First-principles data

GaAlSb (Ga content 75.6%) [F-43m, cubic], random mixed crystal; hybrid DFT (HSE06); L-point conduction-band edge relative to the valence-band top 1.21 eV; energy gap Eg from the VBM to the CB valley at k ≈ (0.39, 0.39, 0.39) 1.30 eV; energy gap Eg from the VBM to the CB valley at k ≈ (0.89, 0, 0) 1.47 eV